First-principles data

* Hf2TiNi9 in P4/mmm: r²SCAN Hf 5d electron count per atom (filled states) 3.3, occupied Hf 5d band centre relative to E_F -4.01 eV, Ti 3d electron count per atom (filled states) 2.9, occupied Ti 3d band centre relative to E_F -3.45 eV, Ni 3d electron count per atom (filled states) 8.8, occupied Ni 3d band centre relative to E_F -2.81 eV
* cubic LuNiSb(110) grown on tetragonal InGaSb2(100) [zincblende (110)]: r2SCAN+rVV10 with HSE06 band edges barrier height for holes going from LuNiSb to InGaSb2 0.38 eV, barrier height for electrons going from InGaSb2 to LuNiSb 0.61 eV
* monoclinic Ni3Sn4(001)/tetragonal InGaSb2(001) [zincblende (100)]: r2SCAN+rVV10 (remark: this method failed a lab check: work of separation) work of separation (WoS) 1.20 J m-2
* ordered PbSe0.8Te0.2 in Immm, orthorhombic: r²SCAN hole conductivity effective mass (directional harmonic mean) 0.130 m0
* beta-GaS in P6_3/mmc, hexagonal, substitutional Zr impurity at the Ga site, 1 out of 16: rVV10 net μ_spin per cell 0.999 Bohr magnetons, highest spin moment of any atom 0.358 Bohr magnetons
* Ca6RhAu5 in Immm: r²SCAN DOS at E_F with SOC 0.60 per eV per atom
* Ti4Ru6Bi2SbAs in Cm, -1% biaxial strain in the (001) plane: PBEsol E_strain 3.414 meV/atom, half-trace of the in-plane stress tensor (compression negative) -3.104 GPa
* KNaIn2Br4 in P2/m: r2SCAN+rVV10 electron DOS mass m_de 0.68 m0, effective density of states for electrons at room temperature 1.4e+19 cm^-3, energy separation to the next conduction band 0.41 eV, m_h* 1.5 m0, effective hole mass for density of states calculations 1.9 m0, effective density of states for holes at room temperature 6.6e+19 cm^-3
* CuAs2 in P2_1/c, monoclinic, gap: HSE06, wavelength: 589, thickness: 500: r2SCAN with independent particles and HSE06's gap, at long wavelengths zero-frequency IPA refractive index n(0) 4.05, zero-frequency birefringence at the independent-particle level 0.349
* ScCo4Ag in F-43m, cubic: r²SCAN nearest-neighbour Co–Co distance 2.41 angstrom, distance between the nearest cobalt and silver atoms 2.84 angstrom, distance between the nearest scandium and cobalt atoms 2.84 angstrom
* Gd2GeO5 in Pnma, orthorhombic: r²SCAN average net Bader charge per Gd atom 2.19 e, average net Bader charge per Ge atom 2.47 e, average net Bader charge per O atom -1.37 e
* InAs: optB88-vdW longitudinal elastic wave velocity 3.92 km s⁻¹, S-wave velocity V_S 2.14 km s⁻¹, θ_D 228 K [observed: longitudinal speed of sound = 4.2 km/s, transverse speed of sound = 2.35 km/s, Debye temperature = 249 K (sphalerite)]
* LaNpO2Te in Cmcm, orthorhombic: r²SCAN E_above_hull 0.0 meV/atom, E_coh per atom 6.37 eV/atom, mass per unit volume 8.24 g cm⁻³, formation energy with SOC -3.084 eV/atom
* Ba2Mn3Sb2O2 in I4/mmm, (001) surface, ending in half a plane of Ba over MnO2 and, on the other side, ending in half a plane of Ba over Sb: r²SCAN avg. surface energy γ_s 0.87 J m-2, mean direction-averaged surface stress (tensile positive) 0.2 N/m
* ZrPdSi(10-10) surface in P-62m, hexagonal, thickness t = 5.7 Å: HSE06 DOS within ~0.2 eV of E_F 0.548 states/eV per atom
* RbKHgCl4 in P2_1/m, monoclinic: r2SCAN+rVV10 modulus of the potassium nuclear quadrupole coupling e²Qq/h 1.53 MHz, highest K NQR frequency 0.826 MHz